{"compound": "FeSn2F6", "space_group": "P1", "method": "r2SCAN+U", "mass density [g/cc]": 4.63, "energy relative to competing phases [meV/atom]": 42}